Computed values

Compound & Symmetry & Case & Theory & Result \\
\hline
CuFe2H2As2O10 & P-1 & - & r²SCAN+U & energy above the convex hull 84 meV atom⁻¹; density 4.30 g/cm^3 \\
rhombohedral AlCmO$_{3}$ & R$\bar{3}$c & - & r²SCAN & electron effective mass m* 14.00 m_0 \\
tetragonal Ti$_{5}$MoCo$_{4}$ & P4/mmm & -0.75% equibiaxial strain in (110) & r²SCAN & lowest zone-center optical phonon frequency (negative if imaginary) 60.15 cm^-1 \\
triclinic BaLaZnNbO$_{6}$ & P1 & - & r²SCAN & stiffness coefficient c$_{11}$ 260 GPa; stiffness coefficient c$_{12}$ 114 GPa; stiffness coefficient c$_{13}$ 95.4 GPa; stiffness coefficient c$_{22}$ 229 GPa; stiffness coefficient c$_{23}$ 93.5 GPa; stiffness coefficient c$_{33}$ 237 GPa \\
cubic Ta$_{5}$CuS & F$\bar{4}$3m & - & r²SCAN & Fermi-level density of states g(E$_{F}$) in the presence of SOC 0.36 per eV per atom; E$_{coh}$ (SOC) 6.65 eV per atom \\
hexagonal NbRh$_{2}$ & P6$_{3}$/mmc & - & r²SCAN & mean density of states in a window of roughly ±0.4 eV centred on E$_{F}$ 1.134 states/eV per atom \\
orthorhombic La$_{5}$CoSb$_{2}$ & Pbam & - & r²SCAN+rVV10 & bulk resistivity times mean free path along the axis where the product is largest 72.8 ×10⁻¹⁶ Ω m² \\
tetragonal LiGa$_{2}$Ge$_{2}$ & I$\bar{4}$2d & - & r²SCAN with the coupling to phonons & γ (r2SCAN) 6.00 mJ/(mol K²) \\
Rb2HfSeS2 & Cmcm & - & r²SCAN+rVV10 & c-axis hole effective mass 0.61 m_0; hole effective mass along b 0.67 m_0; effective hole mass parallel to a 14 m_0 \\
rhombohedral ordered Mg$_{0.5}$Hg$_{0.5}$O & R$\bar{3}$m & - & GGA-PBEsol & lowest zone-center optical phonon frequency (negative if imaginary) 128.5 cm^-1; direction-averaged optical dielectric constant 5.399; long-wavelength index of refraction (isotropic average) 2.324; birefringence n$_{∥}$ − n$_{⊥}$ relative to the optic axis 0.318 \\
NiSiF₆·6H₂O & No. 148 & - & r²SCAN+U+rVV10 & Ni-site V$_{zz}$ -0.035 ×10²¹ V/m²; electric field gradient asymmetry η at the nickel nucleus 0.00; modulus of the nickel nuclear quadrupole coupling e²Qq/h 0.137 MHz; highest pure quadrupole resonance frequency of nickel 0.068 MHz; Si-site V$_{zz}$ 0.035 ×10²¹ V/m²; electric field gradient asymmetry η at the silicon nucleus 0.00 \\
orthorhombic Ti$_{3}$VC$_{3}$N & Amm2 & - & GGA-PBEsol & lowest zone-center optical phonon frequency (negative if imaginary) 217.6 cm^-1; electron-phonon interaction constant lambda 0.444; electronic mean free path at room temperature 5.490 nm \\